formula & space group & theory & result \\
\hline
TaC & P-62m & rev-vdW-DF2 & cell volume V (Z = 3) 72.09 Å³ \\
BeAu & Pm-3m & PBEsol & unit cell volume 25.10 Å³; number of formula units Z 1; volume per atom 12.55 Å³ \\